First-principles data

Ni8Ir18Au (No. 71), dilute Au impurity by r²SCAN (remark: with the Au on Ir) → solution energy E_sol of the solute 1.26 eV, enthalpy of solution of the dopant at saturation 1.26 eV, solute misfit volume ΔV 3.2 Å³
α-TiNBr (No. 59), p-type carriers by r²SCAN + SOC (remark: The undoped crystal's own electrons and holes change the coefficient by 10 μV/K or more up to 10¹⁸ per cm³ at 900 K, and the second set's often at heavier doping and lower temperature too. Those values hang on the gap, and on giving electrons and holes the same relaxation time. r2SCAN usually makes a gap too narrow. HSE06 gives these bands a gap of 1.61 eV) → Seebeck coefficient α for a doping density of 1e+18/cm³ at 300 K 473 μV K⁻¹, Seebeck coefficient α for a doping density of 1e+19/cm³ at 300 K 275 μV K⁻¹, Seebeck coefficient α for a doping density of 1e+20/cm³ at 300 K 88 μV K⁻¹, Seebeck coefficient α for a doping density of 1e+21/cm³ at 300 K 25 μV K⁻¹